Simulation summary

[r2SCAN+rVV10] Cd[B(OH)₄]₂·2H₂O (space group P2/c): energy above hull = 0.0 meV/atom, cohesive energy = 4.24 eV/atom, density = 2.67 g/cm³
[r2SCAN+rVV10] C9H4Cl6O4 (space group P21): energy above hull = 182 meV/atom, cohesive energy = 4.69 eV/atom, density = 1.94 g/cm³
[r2SCAN+rVV10] Np1 Rb4 S8 Tb3 (space group R-3m) (remark: 4f levels left out): energy above hull = 1 meV/atom, density = 4.95 g/cm³, net moment without 4f moments = 4 μB per formula unit, formation energy with spin-orbit coupling = -2.091 eV/atom
[DFT-r2SCAN] Cl2 Nd2 O8 Ti3 (space group Pbcn) (remark: 4f levels left out): energy above hull = 0.0 meV/atom, density = 4.85 g/cm³
[r2SCAN+rVV10] Al2 Cu2 S1 Te3 (space group C2): energy above hull = 33 meV/atom, cohesive energy = 3.80 eV/atom, density = 5.04 g/cm³, formation energy with spin-orbit coupling = -0.500 eV/atom
[DFT-r2SCAN] Ge1 Si1 (space group C2/m): energy above hull = 54 meV/atom, cohesive energy = 4.22 eV/atom, density = 3.82 g/cm³
[r2SCAN+rVV10] C11H10O4 (space group P-1): energy above hull = 245 meV/atom, cohesive energy = 5.07 eV/atom, density = 1.47 g/cm³
[r2SCAN+rVV10] F6 Ge1 Hg3 Se2 (space group P-3m1): energy above hull = 59 meV/atom, cohesive energy = 3.10 eV/atom, density = 7.12 g/cm³, formation energy with spin-orbit coupling = -1.684 eV/atom
[r2SCAN+U] Cu2InCrO4 (space group P-3m1): energy above hull = 56 meV/atom, density = 6.04 g/cm³
[DFT-r2SCAN] Ba3CrN4 (space group Pnma): energy above hull = 27 meV/atom, cohesive energy = 4.60 eV/atom, density = 5.90 g/cm³
[r2SCAN+U+rVV10] Br6 Rb1 Tl1 W1 (space group P-31c): energy above hull = 97 meV/atom, density = 4.78 g/cm³
[r2SCAN+U] Ni1 O6 Te1 Ti1 (space group P-31c): energy above hull = 56 meV/atom, density = 5.56 g/cm³, formation energy with spin-orbit coupling = -1.849 eV/atom
[r2SCAN+rVV10] Al1 Ba2 Sb1 Te5 (space group Cmc2₁): energy above hull = 20 meV/atom, cohesive energy = 3.77 eV/atom, density = 5.52 g/cm³, formation energy with spin-orbit coupling = -1.144 eV/atom
[DFT-r2SCAN] B2 O5 Sn2 (space group P1): energy above hull = 31 meV/atom, cohesive energy = 5.71 eV/atom, density = 4.81 g/cm³, formation energy with spin-orbit coupling = -2.023 eV/atom
[DFT-r2SCAN] H2 O4 Tb1 Tm1 (space group Pm) (remark: 4f levels left out): energy above hull = 3 meV/atom, density = 7.58 g/cm³
[r2SCAN+U] Hf1 Mo1 O6 Pa1 (space group P-31c): energy above hull = 165 meV/atom, density = 8.46 g/cm³, formation energy with spin-orbit coupling = -3.218 eV/atom